Computed values

When Rb2Cd2PuTe4 in C2/m is calculated with HSE, the calculated minimum direct band gap is 0.46 eV.

When a-Si–Al–B–O (24.9 at.% Si, 8.1 at.% Al, 2.1 at.% B and 65 at.% O) is calculated with r²SCAN+rVV10 (remark: a learned potential made the glass), the specific heat capacity in the harmonic approximation at 100 K is 0.265 kJ/(kg K), the specific heat capacity in the harmonic approximation at 150 K is 0.419 kJ/(kg K), the specific heat capacity in the harmonic approximation at 200 K is 0.550 kJ/(kg K), the specific heat capacity in the harmonic approximation at 250 K is 0.661 kJ/(kg K), the specific heat capacity in the harmonic approximation at room temperature is 0.753 kJ/(kg K) and the specific heat capacity in the harmonic approximation at 400 K is 0.894 kJ/(kg K).

We ran r²SCAN+rVV10 on C-terminated tungsten carbide-structured WC(0001) covered by Pd(001) and found that its reversible work per unit area to separate the interface into two free surfaces is 4.98 J/m2, its min(W_sep, 2γ_metal) is 4.20 J/m2, its angle of contact is 0 degrees and its interfacial separation is 1.38 Å.

We ran r²SCAN on Pt2RhIn in P4/mmm, #123 and found that its absorption cross section per particle volume (C_abs/V) for a small sphere immersed in water, 400 to 700 nm is 14 μm²/μm³ and its absorption cross section per particle volume (C_abs/V) for a small sphere immersed in water, 700 to 1350 nm is 4.5 μm²/μm³.

When ZnGaAlO4 in Imma, #74 is calculated with r²SCAN shifted to the HSE06 gap, the long-wavelength refractive index is 1.81, the ε_inf is 3.27, the real part of the complex refractive index at 589 nm is 1.83, the zero-frequency electronic birefringence Δn(0) is 0.022, the birefringence (λ = 589 nm) is 0.024 and the νd is 55.

We ran HSE06 + spin-orbit coupling on p-type carriers in Sr5Si2N6 in C2/c, #15 and found that its maximum PF/τ at room temperature is 6.2 ×10¹⁰ W/(m K² s).

We ran r²SCAN on CaPtAuAl2 in I4mm, #107 and found that its elastic constant C11 is 110 GPa, its elastic constant C12 is 83.4 GPa, its elastic constant C13 is 85.5 GPa, its elastic constant C33 is 146 GPa, its elastic constant C44 is 35.6 GPa and its elastic constant C66 is 33.9 GPa.

When a self-trapped electron in C4H4CaO6 in C2/c is calculated with r²SCAN+rVV10, the polaron binding energy is 1.18 eV, the Ec − Et is 2.95 eV, the lattice deformation energy is 1.77 eV and the migration barrier is 0.56 eV.

We ran r²SCAN on Sr5Sn2Bi in I4/mcm, #140 and found that its number of electrons outside the atoms per formula unit is 0.35.

When Sm3Co2Ge4 in C2/m is calculated with r²SCAN (remark: 4f moments left out), the volume dependence of the magnetic moment, ∂ln m/∂ln V is 1.82 and the bulk modulus B is 91.3 GPa.

When KZn4SbO7 in P6_3mc, #186 is calculated with r²SCAN, the mean K on-site force constant is 32 N/m, the mean Zn on-site force constant is 196 N/m, the mean Sb on-site force constant is 521 N/m and the mean O on-site force constant is 215 N/m.

When a statistically disordered mixed crystal of CuIn0.367Sc0.633O2 in R-3m, #166 is calculated with HSE, the calculated Eg (with SOC) is 2.93 eV, the calculated minimum direct band gap over the sampled k-points is 3.97 eV and the calculated Eg bowing factor is 1.20 eV.